Calculated properties

When CuS (space group P63mc) is calculated with PBEsol, the volume of the unit cell (16 atoms) is 269.3 Å³.

We ran r2SCAN+rVV10 on LiSiS2 (space group P2/c) and found that its volume of the unit cell (16 atoms) is 338.7 Å³.